First-principles data

Formula & Space group & Functional & Result \\
\hline
TlNb$_3$ & No. 223 & DFT (r2SCAN) & cell volume V 150.9 Å³; number of formula units Z 2; volume per atom 18.86 Å³ \\
AgCuB$_2$S$_4$ & No. 82 & DFT (r2SCAN) & cell volume V 242.0 Å³; number of formula units Z 2 \\
Ir2Cu3Al5 & C2/m & HSE03 & cell volume V (20 atoms) 289.9 Å³ \\
In$_2$CaBa$_2$Sb$_4$ & No. 12 & DFT (r2SCAN) & cell volume V 606.1 Å³; number of formula units Z 2 \\
Hf2Co3Si5 & Cmc21 & DFT (r2SCAN) & cell volume V (Z = 4) 533.6 Å³; volume per atom 13.34 Å³ \\
Ag2GeSTe2 & Cmc21 & DFT-PBEsol & cell volume V 647.1 Å³; number of formula units Z 4 \\
Ni$_{16}$V$_2$Ta$_4$Ge$_7$ & No. 139 & DFT (r2SCAN) & cell volume V 723.8 Å³; number of formula units Z 2 \\
RbY4Ge5 & Cmcm & DFT-PBEsol & cell volume V (40 atoms) 1047 Å³ \\
AlScF$_6$ & No. 225 & DFT (LDA) & cell volume V (32 atoms) 426.9 Å³ \\
SnS2 & Fd-3m & LAK & cell volume V (48 atoms) 1158 Å³ \\
Zn$_3$PdMg$_8$ & No. 3 & DFT (r2SCAN) & cell volume V 689.4 Å³; number of atoms in the cell 36 \\
Sc11ZrCo7B16 & P6/mmm & DFT (r2SCAN) & cell volume V 406.7 Å³; number of atoms in the cell 35 \\
Be$_4$MoV & No. 216 & DFT (r2SCAN) & cell volume V 240.0 Å³; number of atoms in the cell 24 \\
GaCd$_2$Te$_2$I$_3$ & No. 156 & DFT (r2SCAN) & cell volume V (Z = 1) 284.9 Å³; volume per atom 35.61 Å³ \\
AgFeGeO4 & I-4 & r2SCAN+U & cell volume V (Z = 2) 209.4 Å³ \\
Hf4NiGe & I422 & optB88-vdW & cell volume V 223.3 Å³; number of formula units Z 2 \\
Pt$_3$LaB & No. 191 & DFT-PBEsol & cell volume V (10 atoms) 164.3 Å³ \\
Cs3Bi2NpS6 & C2/m & r2SCAN+rVV10 & cell volume V 726.2 Å³; number of atoms in the cell 24 \\
ordered Rb$_{0.5}$Cs$_{0.5}$O$_3$ & No. 65 & DFT (r2SCAN) & cell volume V 315.6 Å³; number of atoms in the cell 16 \\
barium chlorapatite (Ba$_5$(PO$_4$)$_3$Cl) & - & DFT (r2SCAN) & cell volume V (42 atoms) 704.3 Å³ \\
BiLiCs$_2$Br$_6$ & No. 123 & DFT-PBE & cell volume V (Z = 1) 387.0 Å³; volume per atom 38.70 Å³ \\
Pb$_3$Zr$_5$ & No. 193 & r2SCAN0 & cell volume V 372.0 Å³; number of atoms in the cell 16 \\
In5CP4 & I4/m & DFT (r2SCAN) & cell volume V (20 atoms) 388.0 Å³; volume per atom 19.40 Å³ \\
Sn$_3$CSi$_2$ & No. 44 & PET-OMAD-S (machine-learned potential) & cell volume V (12 atoms) 279.8 Å³ \\